Simulation summary

Calculations on CaMgSiO4 olivine with r2SCAN yield a highest phonon frequency ω_max of 1048 cm-1, a highest zone-centre LO frequency of 1048 cm-1, a DOS-weighted average phonon frequency ωav of 440 cm-1, a first-moment Debye temperature of 845 K, a largest gap in the vibrational density of states (VDOS) of 198 cm-1 and an energy of zero-point lattice vibrations of 81.9 meV/atom. Experiment gives it a Debye temperature of 570 K (monticellite, from elastic constants).